{"formula": "TiMo₃S₅Te₃", "sg": "P3m1, No. 156", "xc": "rev-vdW-DF2", "unit-cell volume (12 atoms) [Å³]": 245.1}
{"formula": "SrGa₂Sn₄", "sg": "Cmmm, No. 65", "xc": "r2SCAN meta-GGA", "volume of the unit cell [Å³]": 384.6, "number of formula units Z": 2}
{"formula": "BaCa₂N₂", "sg": "P3̄m1, No. 164", "xc": "r2SCAN meta-GGA", "volume of the conventional unit cell (Z = 1) [Å³]": 100.0}
{"formula": "HfPtS₂", "sg": "R3̄m, No. 166", "xc": "DFT-LDA", "volume of the unit cell (hexagonal axes, Z = 3) [Å³]": 221.9}
{"formula": "MgSn₂PbTe₄", "sg": "P2/m, No. 10", "xc": "PET-MAD-S 1.6 (machine-learned potential)", "cell volume V (Z = 1) [Å³]": 254.2}
{"formula": "LiTi₂N₃", "sg": "Immm, No. 71", "xc": "r2SCAN meta-GGA", "cell volume (Z = 2) [Å³]": 111.5, "volume per atom [Å³]": 9.290}
{"formula": "β-quartz SiO₂", "xc": "MS2", "volume of the conventional unit cell [Å³]": 123.0, "number of formula units Z": 3, "volume per atom [Å³]": 13.66}
{"formula": "Ti₂ZnNi₃Al₂", "sg": "P4̄m2, No. 115", "xc": "r2SCAN meta-GGA", "unit cell volume [Å³]": 103.7, "number of formula units Z": 1}
{"formula": "VO", "sg": "P3m1, No. 156", "xc": "r2SCAN+U+rVV10", "unit-cell volume (18 atoms) [Å³]": 182.9}
{"formula": "BeGeP2", "sg": "I-42d", "xc": "r2SCANh", "conventional cell volume (16 atoms) [Å³]": 278.4}
{"formula": "Re₂Al", "sg": "I4/mmm, No. 139", "xc": "r2SCAN meta-GGA", "unit cell volume [Å³]": 85.02, "number of formula units Z": 2}
{"formula": "Mg₄RhPtSi₂", "sg": "P6̄m2, No. 187", "xc": "r2SCAN meta-GGA", "unit cell volume [Å³]": 134.0, "number of formula units Z": 1}
{"formula": "elpasolite Cs2KAlF6", "sg": "Fm-3m", "xc": "GGA-PBEsol", "cell volume (40 atoms) [Å³]": 689.5, "volume per atom [Å³]": 17.24}
{"formula": "CaF2-type CoSi₂", "xc": "GGA-PBE", "unit-cell volume [Å³]": 153.9, "number of atoms in the cell": 12}
{"formula": "MoVS3Se", "sg": "P3m1", "xc": "PBE+D3(BJ)", "conventional cell volume [Å³]": 105.3, "number of formula units Z": 1}
{"formula": "CsPdCl₃", "sg": "C2/m, No. 12", "xc": "GGA-PBEsol", "volume of the conventional unit cell [Å³]": 641.9, "number of atoms in the cell": 20}
{"formula": "HfTaCoNi", "sg": "Amm2, No. 38", "xc": "r2SCAN-L", "unit cell volume (Z = 2) [Å³]": 120.5}
{"formula": "Sr₄CdCuP₂As₂", "sg": "Pm, No. 6", "xc": "GGA-PBEsol", "unit-cell volume [Å³]": 272.7, "number of formula units Z": 1}
{"formula": "Sc₅Ge₃", "sg": "P6₃/mcm, No. 193", "xc": "HSE06 hybrid DFT", "unit cell volume [Å³]": 321.1, "number of formula units Z": 2}
{"formula": "Mn₂SiO₄", "sg": "Pnma, No. 62", "xc": "r2SCAN+U", "unit-cell volume (Z = 4) [Å³]": 325.6, "volume per atom [Å³]": 11.63}
{"formula": "LiAl₂", "sg": "Fm3̄m, No. 225", "xc": "vdW-DF", "unit-cell volume (12 atoms) [Å³]": 233.0}
{"formula": "HfZrSe2Te2", "sg": "C2/m", "xc": "PBE+D3(BJ)", "cell volume V [Å³]": 321.0, "number of formula units Z": 2}
{"formula": "CoNiAs", "sg": "P4/nmm", "xc": "r2SCAN meta-GGA", "volume of the unit cell [Å³]": 73.62, "number of atoms in the cell": 6, "volume per atom [Å³]": 12.27}
{"formula": "GeC", "sg": "R3̄m, No. 166", "xc": "PET-OMat-S (machine-learned potential)", "cell volume V (hexagonal axes, Z = 6) [Å³]": 150.8, "volume per atom [Å³]": 12.57}